Computed values

CaLaN₄ (C2), point defect Hf_Ca, 1 in every 4 substituted
functional: r²SCAN+D3(BJ)
density of states within about 0.4 eV of the Fermi level: 0.477 states/eV per atom

PdGa (Pnma)
functional: DFT (r2SCAN)
remark: doubtful: it relaxed to a cell whose proportions differ from the given one's by over 8%
density of states within about 0.4 eV of the Fermi level: 0.342 states/eV per atom

Y₈Ge₃TeSe₄ (R3̄m)
functional: mBEEF
density of states within about 0.4 eV of the Fermi level: 0.245 states/eV per atom

Zr₂TaSiC₄ (P3m1)
functional: DFT (PBEsol)
density of states within about 0.4 eV of the Fermi level: 0.316 states/eV per atom

YSc3C2 (R-3m)
functional: DFT (PBEsol)
density of states within about 0.4 eV of the Fermi level: 0.797 states/eV per atom
shear modulus (Hill average): 36.81 GPa
Young's modulus (Hill average): 94.89 GPa
elastic constant C11: 182.0 GPa
elastic constant C12: 60.65 GPa
elastic constant C13: 25.86 GPa

Hf3CoSi3 (C2/m), As substituting for Si (next to 3 Co, 5 Hf and 1 Si), 1 in 18
functional: hybrid DFT (HSE06)
density of states within about 0.4 eV of the Fermi level: 0.350 states/eV per atom

AlB2-type scandium diboride
functional: LDA (VWN)
density of states within about 0.4 eV of the Fermi level: 0.305 states/eV per atom

Ti₃NbAl₈ (Cm), uniaxial strain ε = -1% along [010]
functional: BEEF-vdW
density of states within about 0.4 eV of the Fermi level: 0.452 states/eV per atom

4H(a)-tantalum diselenide
functional: r²SCAN+D3(BJ)
density of states within about 0.4 eV of the Fermi level: 0.635 states/eV per atom

alpha-tin (Fd3̄m), point defect Li_Sn, 1 in every 32 substituted
functional: hybrid DFT (HSE06)
density of states within about 0.4 eV of the Fermi level: 0.250 states/eV per atom

LaZnGa3 (I4mm)
functional: r²SCAN+SOC
density of states within about 0.4 eV of the Fermi level: 0.245 states/eV per atom

Heusler ScCu2Ga (Fm-3m)
functional: rev-vdW-DF2
density of states within about 0.4 eV of the Fermi level: 0.348 states/eV per atom